At the r²SCAN+rVV10 level, Tl3NbSe4 (Pmn21) shows a volume of 34.0 Å³/atom. According to r²SCAN + spin-orbit coupling, electrons in Al4SiO8 (C2/m) has a highest power factor over relaxation time (300 K) of 2.7 ×10¹⁰ W/(m K² s), a highest power factor over relaxation time (600 K) of 7.5 ×10¹⁰ W/(m K² s) and a highest power factor over relaxation time (900 K) of 13 ×10¹⁰ W/(m K² s). According to HSE, Sc2OBr2 (C2/m) has a calculated band gap of 0.64 eV. According to r²SCAN+rVV10, La7AuBr12 (P-1) has a net magnetic moment of 0.00 μB/atom.